Computed values

We ran r2SCAN with spin–orbit coupling on GaTe (C2/m, no. 12) and found that its valence spin splitting is 0.00 meV, its valence spin splitting coefficient α is 0.00 eV Å, its conduction spin splitting is 0.00 meV and its conduction spin splitting coefficient α is 0.00 eV Å.
When TlZnInCl<sub>4</sub> (P2<sub>1</sub>/m, no. 11) is calculated with r2SCAN with spin–orbit coupling, the valence spin splitting is 0.00 meV, the valence spin splitting coefficient α is 0.00 eV Å, the conduction spin splitting is 0.00 meV and the conduction spin splitting coefficient α is 0.00 eV Å.
We ran r2SCAN with spin–orbit coupling on PdSe<sub>4</sub>S<sub>2</sub>Br<sub>2</sub> (P-1, no. 2) and found that its valence spin splitting is 0.00 meV, its valence spin splitting coefficient α is 0.00 eV Å, its conduction spin splitting is 0.00 meV and its conduction spin splitting coefficient α is 0.00 eV Å.
We ran r2SCAN with spin–orbit coupling on Rb2AuI (R-3m) and found that its valence spin splitting is 0.00 meV, its valence spin splitting coefficient α is 0.00 eV Å, its conduction spin splitting is 0.00 meV and its conduction spin splitting coefficient α is 0.00 eV Å.
When C<sub>9</sub>H<sub>12</sub>ClN<sub>3</sub>O<sub>4</sub> (P-1, no. 2) is calculated with r2SCAN with spin–orbit coupling, the valence spin splitting is 0.00 meV, the valence spin splitting coefficient α is 0.00 eV Å, the conduction spin splitting is 0.00 meV and the conduction spin splitting coefficient α is 0.00 eV Å.
When K<sub>2</sub>GeSe<sub>4</sub> (P2<sub>1</sub>/c, no. 14) is calculated with r2SCAN with spin–orbit coupling, the valence spin splitting is 0.00 meV, the valence spin splitting coefficient α is 0.00 eV Å, the conduction spin splitting is 0.00 meV and the conduction spin splitting coefficient α is 0.00 eV Å.
We ran r2SCAN with spin–orbit coupling on C10H9N3OS (P-1) and found that its valence spin splitting is 0.00 meV, its valence spin splitting coefficient α is 0.00 eV Å, its conduction spin splitting is 0.00 meV and its conduction spin splitting coefficient α is 0.00 eV Å.
We ran r2SCAN with spin–orbit coupling on strontium scandium gallium selenide (Sr2ScGaSe5) (Cmc2_1, no. 36) and found that its valence spin splitting is 0.00 meV, its valence spin splitting coefficient α is 0.08 eV Å, its conduction spin splitting is 0.00 meV and its conduction spin splitting coefficient α is 0.19 eV Å.
We ran r2SCAN with spin–orbit coupling on C<sub>8</sub>H<sub>13</sub>NO<sub>5</sub>S (Cmc2<sub>1</sub>, no. 36) and found that its valence spin splitting is 0.00 meV and its conduction spin splitting is 0.00 meV.
We ran r2SCAN with spin–orbit coupling on Cs<sub>2</sub>CdHfS<sub>4</sub> (Fddd, no. 70) and found that its valence spin splitting is 0.00 meV, its valence spin splitting coefficient α is 0.00 eV Å, its conduction spin splitting is 0.00 meV and its conduction spin splitting coefficient α is 0.00 eV Å.
When rhombohedral B<sub>4</sub>C is calculated with r2SCAN with spin–orbit coupling, the valence spin splitting is 0.00 meV, the valence spin splitting coefficient α is 0.00 eV Å, the conduction spin splitting is 0.00 meV and the conduction spin splitting coefficient α is 0.00 eV Å.
We ran r2SCAN with spin–orbit coupling on Na<sub>2</sub>AgSbCl<sub>8</sub> (P2/m, no. 10) and found that its valence spin splitting is 0.00 meV, its valence spin splitting coefficient α is 0.00 eV Å, its conduction spin splitting is 0.00 meV and its conduction spin splitting coefficient α is 0.00 eV Å.
We ran r2SCAN with spin–orbit coupling on CaZrGe<sub>2</sub>O<sub>7</sub> (C2, no. 5) and found that its valence spin splitting is 0.00 meV and its conduction spin splitting is 0.00 meV.
When C<sub>7</sub>H<sub>6</sub>F<sub>2</sub> (P2<sub>1</sub>/c, no. 14) is calculated with r2SCAN with spin–orbit coupling, the valence spin splitting is 0.00 meV, the valence spin splitting coefficient α is 0.00 eV Å, the conduction spin splitting is 0.00 meV and the conduction spin splitting coefficient α is 0.00 eV Å.
We ran r2SCAN with spin–orbit coupling on Ba4SbPO (I4mm) and found that its valence spin splitting is 0.00 meV and its conduction spin splitting is 0.00 meV.
We ran r2SCAN with spin–orbit coupling on Sr<sub>2</sub>CaSnS<sub>4</sub> (P2/m, no. 10) and found that its valence spin splitting is 0.00 meV, its valence spin splitting coefficient α is 0.00 eV Å, its conduction spin splitting is 0.00 meV and its conduction spin splitting coefficient α is 0.00 eV Å.
When CsKCd<sub>2</sub>P<sub>2</sub> (P-3m1, no. 164) is calculated with r2SCAN with spin–orbit coupling, the valence spin splitting is 0.00 meV, the valence spin splitting coefficient α is 0.00 eV Å, the conduction spin splitting is 0.00 meV and the conduction spin splitting coefficient α is 0.00 eV Å.
When ordered Na<sub>0.5</sub>Li<sub>1.5</sub>Si<sub>3</sub> (Pnma, no. 62) is calculated with r2SCAN with spin–orbit coupling, the valence spin splitting is 0.00 meV, the valence spin splitting coefficient α is 0.00 eV Å, the conduction spin splitting is 0.00 meV and the conduction spin splitting coefficient α is 0.00 eV Å.
We ran r2SCAN with spin–orbit coupling on BaMgAsH (P3m1, no. 156) and found that its valence spin splitting is 0.00 meV and its conduction spin splitting is 20 meV.
We ran r2SCAN with spin–orbit coupling on HgInSeI (P3m1, no. 156) and found that its valence spin splitting is 0.00 meV, its valence spin splitting coefficient α is 0.07 eV Å, its conduction spin splitting is 0.00 meV and its conduction spin splitting coefficient α is 0.11 eV Å.
When Mg<sub>3</sub>B<sub>7</sub>O<sub>13</sub>Br (F-43c, no. 219) is calculated with r2SCAN with spin–orbit coupling, the valence spin splitting is 4 meV and the conduction spin splitting is 0.00 meV.
We ran r2SCAN with spin–orbit coupling on C10H8I2N2Zn (C2/c) and found that its valence spin splitting is 0.00 meV, its valence spin splitting coefficient α is 0.00 eV Å, its conduction spin splitting is 0.00 meV and its conduction spin splitting coefficient α is 0.00 eV Å.
When KYHP<sub>3</sub>O<sub>10</sub> (P-1, no. 2) is calculated with r2SCAN with spin–orbit coupling, the valence spin splitting is 0.00 meV, the valence spin splitting coefficient α is 0.00 eV Å, the conduction spin splitting is 0.00 meV and the conduction spin splitting coefficient α is 0.00 eV Å.
When LuWO<sub>4</sub>Cl (C2/m, no. 12) is calculated with r2SCAN with spin–orbit coupling, the valence spin splitting is 0.00 meV, the valence spin splitting coefficient α is 0.00 eV Å, the conduction spin splitting is 0.00 meV and the conduction spin splitting coefficient α is 0.00 eV Å.